Calculated properties

1. NH4BC4N4 [I41/a, no. 88]: r2SCAN+rVV10 occupation n_2p per C atom 2.5, C 2p-band center vs. VBM (occupied states) -1.90 eV, occupation n_1s per H atom 0.5, H 1s-band center vs. VBM (occupied states) -5.44 eV, occupation n_2p per B atom 2.3, B 2p-band center vs. VBM (occupied states) -4.55 eV
2. Ge50Te30Sb10Sn10 glass: r2SCAN+rVV10 (remark: a learned potential made the glass; this method failed its lab check; its conductivities tend to be low) κAF at 300 K 0.197 W m-1 K-1, heat diffusivity at 300 K 0.142 mm²/s
3. K3La(AsO4)2 [P21, no. 4], (100) facet, outermost layer K, subsurface O, from the bulk band edges: HSE06 hybrid DFT surface electron affinity (EA) 0.18 eV
4. Al7Si8 [P-3, no. 147], spin-restricted: r2SCAN meta-GGA V/N 18.3 Å³/atom
5. V4MoPt5 [P4/mmm, no. 123], (110) facet, 7.6 Å thick film: vdW-DF3-opt2 work function 5.04 eV
6. Ag2HgSeBr2 [Cmc21]: r2SCAN with spin–orbit coupling spin splitting ΔEVB 52 meV, conduction-band spin splitting 0.00 meV
7. Ti2Pd3Zn [P4mm, no. 99]: r2SCAN meta-GGA Im ε_inter at ħω = 0.5 eV 23, Im ε_inter at ħω = 0.75 eV 29, Im ε_inter at ħω = 1 eV 30, Im ε_inter at ħω = 1.25 eV 22, Im ε_inter at ħω = 1.5 eV 24, Im ε_inter at ħω = 2 eV 17
8. wurtzite-derived beryllium silicon nitride, (100) facet, 7.5 Å thick film: WC surface electron affinity (EA) 3.05 eV